r²SCAN gives the La-Rh-Al compound LaRhAl5 (space group P4/mmm) an atomic volume of 19.3 Å³/atom.

r²SCAN predicts that Mg2ZrRh (space group P4mm) has a 450 nm reflectance of 53 %, a 550 nm reflectance of 42 %, a 633 nm reflectance of 55 % and a 650 nm reflectance of 55 %.